Computed values

Calculations on cubic CuNiTe in F-43m with DFT (r2SCAN) yield an interband ε2 (3 eV) of 16 and an interband ε2 (5 eV) of 8.2. With DFT (r2SCAN), we obtain for triclinic Ti4Ta2Nb2Mo in P-1 an interband ε2 (3 eV) of 18 and an interband ε2 (5 eV) of 13. With DFT (r2SCAN), we obtain for orthorhombic Ti2Nb3Al3 in Pmmm an interband ε2 (0.5 eV) of 92, an interband ε2 (0.75 eV) of 64, an interband ε2 (1 eV) of 52, an interband ε2 (1.25 eV) of 41, an interband ε2 (1.5 eV) of 34 and an interband ε2 (2 eV) of 20. With DFT (r2SCAN), we obtain for orthorhombic Ag5Zn3 in Cmmm an interband ε2 (3 eV) of 5.4 and an interband ε2 (5 eV) of 3.6.